SiGe3 (P-4m2) was studied in PBE, where its bulk elastic modulus equals 67 GPa.

Within r2SCAN+U, Lu₂CoMnO₆ (P2₁/c, #14) is found to have a bulk elastic modulus of 196 GPa.